Ca2Si5N8 (No. 9) by DFT-r2SCAN => powder d 0.73 pm/V, largest d with pump and harmonic polarised alike 1.16 pm/V, Miller ratio 0.026 pm/V
CsBeF3 (No. 62) by DFT-r2SCAN => powder d 0.00 pm/V, largest d with pump and harmonic polarised alike 0.00 pm/V
SrMgNiH4 (No. 198) by DFT-r2SCAN => powder d 14.0 pm/V, largest d with pump and harmonic polarised alike 19.2 pm/V, refractive index 2.52, Miller ratio 0.092 pm/V